Crystal  Space group  Theory  Magnetic moment [Bohr magnetons per atom]
V<sub>4</sub>Rh<sub>3</sub>Pt<sub>2</sub>  C2/m  r²SCAN  0.00